Formula, Symmetry, Functional, Result
ScSiBi4, P2/c, r²SCAN+rVV10, volume of the unit cell 2154 Å³; number of formula units Z 12; volume per atom 29.91 Å³
PbSnTeSe, P4/mmm, DFT (LDA), unit cell volume (4 atoms) 115.6 Å³; volume per atom 28.90 Å³
EuCdGeSe4, Ama2, DFT-HSE06, unit-cell volume (28 atoms) 787.6 Å³
Sc2InC, R3m, r²SCAN+rVV10, volume of the unit cell (hexagonal axes) 219.8 Å³; number of formula units Z 3
V4ZnCuC2, P-6m2, PET-MAD-S 1.6 (machine-learned potential), unit-cell volume 91.62 Å³; number of atoms in the cell 8
CaPd2PSi, I4mm, MACE-MPA-0 (machine-learned potential), cell volume 173.0 Å³; number of atoms in the cell 10; volume per atom 17.30 Å³
W3FeCo4, I4/mmm, MACE-MPA-0 (machine-learned potential), cell volume (Z = 2) 199.5 Å³; volume per atom 12.47 Å³
CuGa2S3I, P1, DFT-r2SCAN, conventional cell volume 157.5 Å³; number of formula units Z 1
ScZrGe4, F-43m, DFT-r2SCAN, conventional cell volume 444.7 Å³; number of formula units Z 4
C18H8B2N4S4, P-1, r²SCAN+rVV10, unit cell volume (36 atoms) 448.2 Å³
Cs3CeHo2Te6, C2/m, r²SCAN+rVV10, unit cell volume 949.9 Å³; number of formula units Z 2
Cu2MgAlSe4, I-42m, DFT-r2SCAN, conventional cell volume 360.0 Å³; number of formula units Z 2; volume per atom 22.50 Å³
chalcopyrite silver aluminum diselenide, I-42d, PET-OMAD-S+D3(BJ) (machine-learned potential), volume of the conventional unit cell 372.6 Å³; number of atoms in the cell 16
KLiZnSe2, I-4m2, DFT-r2SCAN, volume of the unit cell 232.0 Å³; number of formula units Z 2
LiSrCu2P2, P-3m1, DFT-r2SCAN, volume of the conventional unit cell (6 atoms) 98.76 Å³; volume per atom 16.46 Å³
La2Al3Si, Pmm2, DFT-r2SCAN, cell volume V (6 atoms) 146.0 Å³
RuPtP, F-43m, DFT-HSE06, volume of the unit cell (12 atoms) 170.0 Å³
Ag2Se2S, C2/m, DFT-PBEsol, volume of the unit cell 450.6 Å³; number of formula units Z 4
LaY2AlO6, P3m1, DFT-PBE, volume of the conventional unit cell (Z = 1) 133.5 Å³
fluorite-type AuIn2, -, DFT-PBEsol, unit cell volume 278.9 Å³; number of atoms in the cell 12
Ba2NiCuAs2, P-6m2, DFT-r2SCAN, unit cell volume 147.1 Å³; number of formula units Z 1; volume per atom 24.52 Å³
ScMn2GaGe, I4mm, DFT-r2SCAN, cell volume (Z = 2) 169.0 Å³
W5Ge3, I4/mcm, DFT-PBEsol, cell volume 479.8 Å³; number of atoms in the cell 32
Si5CGe4, I-4m2, DFT-PBE, unit cell volume (Z = 2) 383.7 Å³